compound & space group & theory & calculated band gap [eV] \\
\hline
orthorhombic InAl$_2$PdRh$_2$Zr$_3$ & Amm2, no. 38 & DFT-LDA & 0.0 \\